We ran HSE06 hybrid DFT on ZnMn₅S₈ (zinc manganese sulfide) in F-43m and found that its theoretical gap of one spin is 2.01 eV.

We ran HSE06 hybrid DFT on K₂PaU₃O₁₂ (potassium protactinium uranium oxide) in R-3m and found that its theoretical gap of one spin is 3.54 eV.

When KNi₃C₄O₁₂ in R32 is calculated with HSE06 hybrid DFT, the theoretical gap of one spin is 5.17 eV.

We ran HSE06 hybrid DFT on MnSiTe₃ in R-3 and found that its theoretical gap of one spin is 1.70 eV.

We ran HSE06 hybrid DFT on SrPt₃Rh₄O₁₂ (strontium platinum rhodium oxide) in Im-3 and found that its theoretical gap of one spin is 0.37 eV.

When KMnHfS₃ (potassium manganese hafnium sulfide) in Cmcm is calculated with HSE06 hybrid DFT, the theoretical gap of one spin is 2.07 eV.

When NiMnVS₄ (nickel manganese vanadium sulfide) in Imma is calculated with HSE06 hybrid DFT, the theoretical gap of one spin is 1.28 eV.

When FeMn₇Ca₅Sr₃O₂₄ in Cm is calculated with HSE06 hybrid DFT, the theoretical gap of one spin is 2.06 eV.